Simulation summary

NbCoNi4 in F-43m, #216 was studied in r2SCAN, where its permittivity at 633 nm (ε1) equals -7.8 and its permittivity at 633 nm (ε2) equals 27.
Zr3CuC in Cmcm, #63 was studied in r2SCAN, where its permittivity at 633 nm (ε1) equals -5.2 and its permittivity at 633 nm (ε2) equals 14.